Crystal, Symmetry, Case, Theory, Result, measured
Al₂NiRh, "Fm3̄m, cubic", -, PBEsol+DMFT, Sommerfeld coefficient γ 6.120 mJ/(mol K²), -
ZnAg₅, "P6̄2m, hexagonal", -, r2SCAN, energy above the hull (EAH) 13 meV atom⁻¹; cohesive energy per atom 2.64 eV per atom; DOS(E_F) 0.25 per eV per atom; unrenormalised electronic heat capacity coefficient 3.60 mJ/(mol K²); ρ_calc 9.99 g/cm³, -
ZnPdBaAs₂, "I4̄m2, tetragonal", -, r2SCAN, energy above the hull (EAH) 88 meV atom⁻¹; cohesive energy per atom 3.43 eV per atom; DOS(E_F) 0.50 per eV per atom; unrenormalised electronic heat capacity coefficient 5.85 mJ/(mol K²); ρ_calc 6.85 g/cm³, -
ZrHf₃C, "Pm3̄m, cubic", -, PBEsol, lowest optical phonon frequency at Γ (imaginary shown as negative) 88.42 cm-1; isotropically averaged linear thermal expansion coefficient (TEC) at 300 K 5.201 ×10⁻⁶ K⁻¹; Gruneisen gamma at 300 K 1.101; C_P(T = 300 K) 117.05 J/(mol K); third-law entropy at 298.15 K 180.60 J/(mol K), -
MgSrBaSbP, "Cmc2₁, orthorhombic", -, r²SCAN+rVV10, vibrational entropy S_vib at T = 50 K 26.0 J/(mol K); vibrational entropy S_vib at T = 100 K 72.5 J/(mol K); vibrational entropy S_vib at T = 200 K 143.0 J/(mol K); vibrational entropy S_vib at T = 298 K 189.0 J/(mol K); vibrational entropy S_vib at T = 600 K 274.0 J/(mol K); vibrational entropy S_vib at T = 1000 K 337.0 J/(mol K), -
Sc2CoNiGa10, P4/mmm, -, r2SCAN, energy above the hull (EAH) 0.0 meV atom⁻¹; cohesive energy per atom 3.73 eV per atom; DOS(E_F) 0.25 per eV per atom; unrenormalised electronic heat capacity coefficient 8.3 mJ/(mol K²); ρ_calc 6.78 g/cm³, -
AlGaCuTi, "Pmmm, orthorhombic", -, PBEsol+DMFT, Sommerfeld coefficient γ 4.632 mJ/(mol K²), -
Co₂ZrSb₂, "P3̄m1, trigonal", -, PBEsol+DMFT, Sommerfeld coefficient γ 12.355 mJ/(mol K²), -
YNb2Pd9, I4/mmm, -, r2SCAN, energy above the hull (EAH) 29 meV atom⁻¹; cohesive energy per atom 5.05 eV per atom; DOS(E_F) 0.31 per eV per atom; unrenormalised electronic heat capacity coefficient 8.8 mJ/(mol K²); ρ_calc 10.67 g/cm³, -
UCe₄N₅, "I4/mmm, tetragonal", -, r2SCAN, energy above the hull (EAH) 34 meV atom⁻¹; cohesive energy per atom 6.18 eV per atom; DOS(E_F) 0.81 per eV per atom; unrenormalised electronic heat capacity coefficient 19.1 mJ/(mol K²); ρ_calc 9.02 g/cm³; ΔE_f with SOC -1.666 eV per atom, -
Zn₃Ti₂Hf, "P4/mmm, tetragonal", -, PBEsol+DMFT, Sommerfeld coefficient γ 3.366 mJ/(mol K²), -
ordered LaGa₀.₅Al₂.₅, "Amm2, orthorhombic", -, r2SCAN, energy above the hull (EAH) 15 meV atom⁻¹; cohesive energy per atom 4.10 eV per atom; DOS(E_F) 0.32 per eV per atom; unrenormalised electronic heat capacity coefficient 3.04 mJ/(mol K²); ρ_calc 4.49 g/cm³, -
La3NiPd2Sn3, P-62m, -, r2SCAN, energy above the hull (EAH) 0.0 meV atom⁻¹; cohesive energy per atom 4.71 eV per atom; DOS(E_F) 0.23 per eV per atom; unrenormalised electronic heat capacity coefficient 4.77 mJ/(mol K²); ρ_calc 8.23 g/cm³; ΔE_f with SOC -0.889 eV per atom, -
Ca₂RaO₃, "P3̄m1, trigonal", -, "r²SCAN, harmonic, at constant volume", C_V(298 K) from r2SCAN harmonic phonons 133.2 J/(mol K), -
SnNiGd, "P6₃/mmc, hexagonal", -, PBEsol+DMFT, Sommerfeld coefficient γ 4.944 mJ/(mol K²), -
MgSe2, Pnnm, -, r2SCAN, C_v(50 K) 23.1 J/(mol K); C_v(100 K) 47.1 J/(mol K); C_v(200 K) 65.1 J/(mol K); C_v(298 K) 70.2 J/(mol K); C_v(600 K) 73.5 J/(mol K); C_v(1000 K) 74.4 J/(mol K), -
Pt₆Pd₆Ca, "Immm, orthorhombic", -, r2SCAN, energy above the hull (EAH) 44 meV atom⁻¹; cohesive energy per atom 4.91 eV per atom; DOS(E_F) 1.08 per eV per atom; unrenormalised electronic heat capacity coefficient 33.0 mJ/(mol K²); ρ_calc 14.21 g/cm³; ΔE_f with SOC -0.236 eV per atom, -
Y₄CSe, "C2/c, monoclinic", -, r2SCAN, energy above the hull (EAH) 76 meV atom⁻¹; cohesive energy per atom 5.30 eV per atom; DOS(E_F) 0.55 per eV per atom; unrenormalised electronic heat capacity coefficient 7.68 mJ/(mol K²); ρ_calc 4.80 g/cm³, -
Ti6Ga2N, Fm-3m, -, PBEsol+DMFT, Sommerfeld coefficient γ 42.489 mJ/(mol K²), -
PdCo₂La₂P₄, "P4̄m2, tetragonal", -, r2SCAN, energy above the hull (EAH) 62 meV atom⁻¹; cohesive energy per atom 4.93 eV per atom; DOS(E_F) 0.34 per eV per atom; unrenormalised electronic heat capacity coefficient 7.11 mJ/(mol K²); ρ_calc 6.63 g/cm³, -
BiCu₂O₆As, "Pnma, orthorhombic", -, r2SCAN, vibrational entropy S_vib at T = 50 K 20 J/(mol K); vibrational entropy S_vib at T = 100 K 63 J/(mol K); vibrational entropy S_vib at T = 200 K 148 J/(mol K); vibrational entropy S_vib at T = 298 K 218 J/(mol K); vibrational entropy S_vib at T = 600 K 367 J/(mol K); vibrational entropy S_vib at T = 1000 K 489 J/(mol K), -
tetragonal MgH₂, -, -, r2SCAN, vibrational entropy S_vib at T = 50 K 0.9 J/(mol K); vibrational entropy S_vib at T = 100 K 6.0 J/(mol K); vibrational entropy S_vib at T = 200 K 18.6 J/(mol K); vibrational entropy S_vib at T = 298 K 30.0 J/(mol K); vibrational entropy S_vib at T = 600 K 61.5 J/(mol K); vibrational entropy S_vib at T = 1000 K 92.7 J/(mol K), standard entropy 31.09 J/(mol K) (298.15 K)
SrCuGa, P213, -, r2SCAN, energy above the hull (EAH) 18 meV atom⁻¹; cohesive energy per atom 3.18 eV per atom; DOS(E_F) 0.24 per eV per atom; unrenormalised electronic heat capacity coefficient 1.74 mJ/(mol K²); ρ_calc 5.19 g/cm³, -
Al₂W₂Ti, "P4/mbm, tetragonal", -, PBEsol+DMFT, Sommerfeld coefficient γ 4.670 mJ/(mol K²), -
FeGa4Al, I4/mcm, +1% uniaxial strain along [110], PBEsol+DMFT, Sommerfeld coefficient γ 15.102 mJ/(mol K²), -
antifluorite Na₂Se, "Fm3̄m, cubic", -, LDA, isotropically averaged linear thermal expansion coefficient (TEC) at 300 K 23.95 ×10⁻⁶ K⁻¹; Gruneisen gamma at 300 K 1.286; C_P(T = 300 K) 73.53 J/(mol K); third-law entropy at 298.15 K 107.91 J/(mol K), -
Cu5Si, Cmmm, -, r2SCAN, energy above the hull (EAH) 28 meV atom⁻¹; cohesive energy per atom 4.06 eV per atom; DOS(E_F) 0.29 per eV per atom; unrenormalised electronic heat capacity coefficient 4.14 mJ/(mol K²); ρ_calc 8.29 g/cm³, "Cu5Si (cubic, P4332): density 7.9 g/cm³"
NiFe₂, "Immm, orthorhombic", -, PBEsol+DMFT, Sommerfeld coefficient γ 37.71 mJ/(mol K²), -
TiBiSe2, P-6m2, "(11-20) surface, 3.5 Å film", PBEsol+DMFT, Sommerfeld coefficient γ 13.564 mJ/(mol K²), -
La7Cu3, P63mc, -, r2SCAN, energy above the hull (EAH) 14 meV atom⁻¹; cohesive energy per atom 4.01 eV per atom; DOS(E_F) 0.84 per eV per atom; unrenormalised electronic heat capacity coefficient 19.7 mJ/(mol K²); ρ_calc 6.38 g/cm³, -
In₄PdSr, "Cmcm, orthorhombic", -, r2SCAN, energy above the hull (EAH) 2 meV atom⁻¹; cohesive energy per atom 3.14 eV per atom; DOS(E_F) 0.35 per eV per atom; unrenormalised electronic heat capacity coefficient 4.86 mJ/(mol K²); ρ_calc 7.33 g/cm³, -
ordered Sc₀.₈Al₀.₂N, "I4/m, tetragonal", -, "PET-MAD, harmonic, at constant volume, on a structure that the potential relaxed and DFT didn't", MLIP harmonic C_V(298 K) 37.0 J/(mol K), -